formula  symmetry  theory  remark  result
Nb₂O₅  C2/m, no. 12  PBEsol  -  unit cell volume (Z = 2) 245.7 Å³; volume per atom 17.55 Å³
Sn4S2SeTe  C2/m  optPBE-vdW  -  conventional cell volume (16 atoms) 450.0 Å³; volume per atom 28.13 Å³
BaSnMoO₆  P4₂/mmc, no. 131  r2SCAN  -  cell volume 252.9 Å³; number of formula units Z 2
Sb₂O(SO₄)₂  P4₁2₁2, no. 92  HSE06  -  volume of the unit cell 828.4 Å³; number of formula units Z 4
Pb₂CdS₂Se  P3m1, no. 156  r²SCAN+SOC  -  cell volume V (6 atoms) 151.8 Å³
CaCuMg₃₀O₃₂  P4/mmm, no. 123  r²SCAN+U  -  unit cell volume (64 atoms) 604.8 Å³
Mg₅SSe₄  Immm, no. 71  vdW-DF-cx  -  volume of the unit cell 406.9 Å³; number of formula units Z 2
Li₅AlSi₂O₈  Pc, no. 7  r²SCAN+rVV10  -  unit cell volume (32 atoms) 308.2 Å³; volume per atom 9.630 Å³
MgCuS₂  P3m1, no. 156  PBEsol  -  cell volume 78.60 Å³; number of formula units Z 1
Ti₃Mo  Cmcm, no. 63  PET-MAD-S 1.6 (machine-learned potential)  doubtful: it relaxed to a cell whose proportions differ from the given one's by over 8%  unit cell volume 266.2 Å³; number of atoms in the cell 16; volume per atom 16.64 Å³
CsPdCl3  Ibam  r²SCAN+rVV10  -  cell volume V 1190 Å³; number of atoms in the cell 40
Li16Ta2ON8  R-3  r2SCAN  -  cell volume V (hexagonal axes, 81 atoms) 772.7 Å³
CoMoC₂O₄N₂H₈  P2₁/c, no. 14  r²SCAN+rVV10  -  unit cell volume 658.1 Å³; number of atoms in the cell 72
Fe2Ni7  P-62m  r2SCAN  -  unit cell volume (Z = 1) 97.70 Å³
InAlN₂  P4̄m2, no. 115  PBE+D3(BJ)  -  cell volume (4 atoms) 51.77 Å³
PdPtIn₂F₁₂  C2/m, no. 12  r²SCAN+D3(BJ)  -  unit-cell volume 441.0 Å³; number of atoms in the cell 32; volume per atom 13.78 Å³